Calculated properties

Crystal & Symmetry & System & Method & HSE06 acceptor ionisation energy of the defect, measured from the top of the valence band [eV] & HSE06 energy separation between the deepest sulfur vacancy level and the nearer band edge [eV] \\
\hline
ordered GaSe$_{0.25}$S$_{0.75}$ & No. 194 & S vacancy (VS) & the study of a defect in HSE06 (with r2SCAN+rVV10's lattice and size correction) & 1.50 & 0.65 \\